DFT results

β-Ga2O3 (space group C2/m), Al on Ga's site next to N on O's site; HSE06 hybrid DFT (remark: Al_Ga–N_O(+3) has rearranged away from the named sites); metastable transition level above valence band (+3/+2): 1.77 eV; metastable transition level below conduction band (+3/+2): 2.42 eV
disilicon dinitride oxide (space group Cmc2_1, No. 36), V_{O}–V_{Si}; r2SCAN meta-GGA; metastable transition level above valence band (+1/0): 0.74 eV
cubic yttrium oxide (space group Ia-3, No. 206), F_{O}–N_{O}; HSE06 hybrid DFT; metastable transition level above valence band (0/-1): 5.41 eV; metastable transition level below conduction band (0/-1): 0.25 eV; metastable transition level above valence band (-1/-2): 5.30 eV; metastable transition level below conduction band (-1/-2): 0.36 eV
HfSiO4 (space group I41/amd), F on O's site; r2SCAN meta-GGA (remark: the host may rearrange around F_O(-1)); metastable transition level above valence band (0/-1): 3.98 eV
monoclinic HfO2 (space group P21/c), Sn on Hf's site next to interstitial F; HSE06 hybrid DFT (remark: Sn_Hf–F_i can rearrange into a lower defect); metastable transition level above valence band (-1/-2): 4.80 eV; metastable transition level below conduction band (-1/-2): 0.88 eV; metastable transition level above valence band (-2/-3): 4.21 eV; metastable transition level below conduction band (-2/-3): 1.48 eV
hexagonal lanthanum oxide (space group P-3m1, No. 164), N_{O}; HSE06 hybrid DFT (remark: N_O(+4) may not be converged; N_O(+3) may not be converged); metastable transition level above valence band (+4/+3): 1.72 eV; metastable transition level below conduction band (+4/+3): 3.58 eV
4H-silicon carbide (space group P6_3mc, No. 186), B_{Si}–F_{C}; r2SCAN meta-GGA; metastable transition level above valence band (+2/+1): 1.31 eV; metastable transition level above valence band (+1/0): 1.39 eV
bixbyite indium oxide, N_{O}–Ti_{In}; HSE06 hybrid DFT (remark: N_O–Ti_In(+5) may not be converged); metastable transition level above valence band (+5/+4): 0.83 eV; metastable transition level below conduction band (+5/+4): 1.78 eV